Simulation summary

La₃Bi₂Se in Immm, no. 71 | r2SCAN | volume: 34.1 Å³/atom
NiAl₂GeO₆ in R3, no. 146, absolute temperature 300 K | r²SCAN+U | lattice thermal conductivity (a): 20 W/(m K) | lattice thermal conductivity (b): 20 W/(m K) | lattice thermal conductivity (c): 21 W/(m K)